formula, symmetry, functional, result
orthorhombic BiCl₃S₃Y₂, "Pmmn, orthorhombic", r²SCAN+D4, volume of the conventional unit cell 491.9 Å³; number of formula units Z 2
rhombohedral Cs₃K₇Sn₄Te₁₇Zn₄, "R3m, rhombohedral", r²SCAN+rVV10, "volume of the unit cell (hexagonal axes, 105 atoms) 4182 Å³"
trigonal C₄SiTaTi₂, "P3m1, trigonal", OFR2, unit cell volume (Z = 1) 101.3 Å³
trigonal C₂₃Cd₁₂Si₂₃, "P3m1, trigonal", DFT (PBEsol), cell volume (Z = 1) 725.0 Å³; volume per atom 12.50 Å³
half-Heusler CoSbTi, "F4̄3m, cubic", SCAN, unit cell volume 196.9 Å³; number of formula units Z 4
cubic Ba₂NaSr, "F4̄3m, cubic", r2SCAN meta-GGA, unit-cell volume 899.2 Å³; number of formula units Z 4; volume per atom 56.20 Å³
tetragonal Co₈Fe, "I4/mmm, tetragonal", DFT (PBEsol), volume of the unit cell (18 atoms) 189.4 Å³
triclinic In₅Sb₃SnTe, "P1, triclinic", GAM, unit cell volume 395.9 Å³; number of atoms in the cell 10
tetragonal HfO₆Sr₂Ti, "P4/mmm, tetragonal", TPSS, unit-cell volume 130.8 Å³; number of formula units Z 1
A15 V3Ga, Pm-3n, AM05, unit-cell volume 105.0 Å³; number of formula units Z 2
Mn2O3, Pbcn, r²SCAN+U, volume of the unit cell 201.0 Å³; number of atoms in the cell 20; volume per atom 10.05 Å³
orthorhombic Hf₄MgN₅, "Immm, orthorhombic", HSE06 hybrid DFT, unit cell volume 226.8 Å³; number of atoms in the cell 20
LiBiSn3Te5, R3m, r²SCAN+rVV10, conventional cell volume (hexagonal axes) 932.7 Å³; number of formula units Z 3
rhombohedral Cd₂ClP, "R3m, rhombohedral", DFT (PBEsol), volume of the unit cell (hexagonal axes) 326.4 Å³; number of formula units Z 3
K2NiF4-type Ba₂O₄Sn, -, CHGNet 0.3.0+D3(BJ) (machine-learned potential), cell volume V (14 atoms) 233.6 Å³
SrAu2In6, P4/mmm, r2SCAN meta-GGA, cell volume V 228.2 Å³; number of atoms in the cell 9
tetragonal BrCdI, "P4̄m2, tetragonal", PET-OMAD-S+D3(BJ) (machine-learned potential), unit cell volume 201.1 Å³; number of atoms in the cell 6
cubic Ac₂AlO₆V, "Fm3̄m, cubic", HSE06 hybrid DFT, unit cell volume (40 atoms) 476.8 Å³
tetragonal In₄NP₂Sb, "P4̄m2, tetragonal", DFT-LDA, unit cell volume 191.6 Å³; number of formula units Z 1
monoclinic Sb₂Te₃, "C2/m, monoclinic", r²SCAN+D4, unit cell volume (10 atoms) 330.9 Å³
fluorite-type CoSi₂, "Fm3̄m, cubic", GFN1-xTB (tight binding), unit cell volume (Z = 4) 164.2 Å³
tetragonal Co₂PtW, "I4̄m2, tetragonal", r2SCAN meta-GGA, cell volume 104.1 Å³; number of atoms in the cell 8
orthorhombic La₂NiSb, "Amm2, orthorhombic", r2SCAN meta-GGA, cell volume 222.6 Å³; number of atoms in the cell 8; volume per atom 27.82 Å³
orthorhombic Pt₃Si₂, "Cmcm, orthorhombic", DFT (PBEsol), volume of the conventional unit cell 296.4 Å³; number of formula units Z 4; volume per atom 14.82 Å³
Ga2Te3, R-3m, rVV10, unit cell volume (hexagonal axes) 421.4 Å³; number of formula units Z 3
trigonal HgSeTeZn, "P3m1, trigonal", DFT (PBEsol), conventional cell volume 227.7 Å³; number of formula units Z 2
orthorhombic PbTe₄Zn₂, "Fmm2, orthorhombic", PET-OMAD-S (machine-learned potential), cell volume (28 atoms) 863.5 Å³
monoclinic BaO₃V, "P2₁/m, monoclinic", r2SCAN meta-GGA, unit cell volume (Z = 2) 170.7 Å³
orthorhombic I₅Tl, "Immm, orthorhombic", r²SCAN+rVV10, unit cell volume (Z = 4) 1065 Å³
rhombohedral B₂Cr, "R3̄m, rhombohedral", MACE-MPA-0 (machine-learned potential), cell volume V (hexagonal axes) 141.1 Å³; number of formula units Z 6
cubic Ba₆O₈Sn, "Fm3̄m, cubic", SevenNet-0 (machine-learned potential), cell volume V 1287 Å³; number of formula units Z 4; volume per atom 21.46 Å³
orthorhombic Al₄PtRhSc₂, "Amm2, orthorhombic", r2SCAN meta-GGA, unit cell volume (Z = 2) 274.9 Å³; volume per atom 17.18 Å³